Calculated properties

r²SCAN predicts that Sr6YGa(BO3)6 [R-3] (at 600 K) has a frequency at 50% cumulative lattice thermal conductivity of 55 cm^-1 and a frequency at 90% cumulative lattice thermal conductivity of 151 cm^-1.
r²SCAN+rVV10 predicts that rhombohedral Ac₂SiI₂ [#166] (at 600 kelvin) has a frequency at 50% cumulative lattice thermal conductivity of 33 cm^-1 and a frequency at 90% cumulative lattice thermal conductivity of 86 cm^-1.